Calculated properties

Compound & Space group & Theory & Result \\
\hline
hexagonal PtTe & #194 & SevenNet-0 (machine-learned potential) & volume of the conventional unit cell (Z = 2) 89.39 Å³ \\
rhombohedral CoBiO & #166 & SevenNet-0 (machine-learned potential) & volume of the conventional unit cell (hexagonal axes, 18 atoms) 318.0 Å³ \\